Formula, Method, Remark, Result
bilayer with HfSeS on top of SnS, r2SCAN+rVV10 with HSE06 band edges, this method failed a lab check: barrier for holes, VBO (SnS relative to HfSeS) 0.830 eV
bilayer with MoSeTe on top of MoₓW₁₋ₓS₂ (x = 0.75), r2SCAN+rVV10 with HSE06 band edges, this method failed a lab check: barrier for holes, VBO (Mo₀.₇₅W₀.₂₅S₂ relative to MoSeTe) -1.098 eV
bilayer with In2Se3-tet on top of SiH, r2SCAN+rVV10 with HSE06 band edges, this method failed a lab check: barrier for holes, VBO (SiH relative to In₂Se₃-tet) -0.046 eV
PtSTe on Mo0.25W0.75S2, r2SCAN+rVV10 with HSE06 band edges, this method failed a lab check: barrier for holes, VBO (Mo₀.₂₅W₀.₇₅S₂ relative to PtSTe) -0.924 eV
bilayer with WTe₂ on top of PtSeTe, r2SCAN+rVV10 with HSE06 band edges, this method failed a lab check: barrier for holes, VBO (PtSeTe relative to WTe₂) -0.036 eV
bilayer with PtSTe on top of GeS, r2SCAN+rVV10 with HSE06 band edges, this method failed a lab check: barrier for holes, VBO (GeS relative to PtSTe) -0.479 eV
bilayer with PtS₂ on top of PtSeTe, r2SCAN+rVV10 with HSE06 band edges, this method failed a lab check: barrier for holes, VBO (PtSeTe relative to PtS₂) 1.871 eV
bilayer with InSe on top of PbBi₂Te₄, r2SCAN+rVV10 with HSE06 band edges, this method failed a lab check: barrier for holes, VBO (PbBi₂Te₄ relative to InSe) 0.840 eV
bilayer with MoSe₂ on top of In2Se3-oct, r2SCAN+rVV10 with HSE06 band edges, this method failed a lab check: barrier for holes, VBO (In₂Se₃-oct relative to MoSe₂) -1.115 eV
Mo0.5W0.5Se2 on MoS2, r2SCAN+rVV10 with HSE06 band edges, this method failed a lab check: barrier for holes, VBO (MoS₂ relative to Mo₀.₅W₀.₅Se₂) -0.793 eV
bilayer with WSi₂N₄ on top of MoTeS, r2SCAN+rVV10 with HSE06 band edges, this method failed a lab check: barrier for holes, VBO (MoTeS relative to WSi₂N₄) -0.579 eV
bilayer with GaTe on top of HgI₂, r2SCAN+rVV10 with HSE06 band edges, this method failed a lab check: barrier for holes, VBO (HgI₂ relative to GaTe) -0.768 eV
bilayer with ZrSe₂ on top of HfS₂, r2SCAN+rVV10 with HSE06 band edges, this method failed a lab check: barrier for holes, VBO (HfS₂ relative to ZrSe₂) -0.873 eV
bilayer with WSSe on top of MoTe₂, r2SCAN+rVV10 with HSE06 band edges, this method failed a lab check: barrier for holes, VBO (MoTe₂ relative to WSSe) 0.160 eV
bilayer with CH on top of In2Se3-tet, r2SCAN+rVV10 with HSE06 band edges, this method failed a lab check: barrier for holes, VBO (In₂Se₃-tet relative to CH) -0.111 eV
WSeS on WTeS, r2SCAN+rVV10 with HSE06 band edges, this method failed a lab check: barrier for holes, VBO (WTeS relative to WSeS) -0.123 eV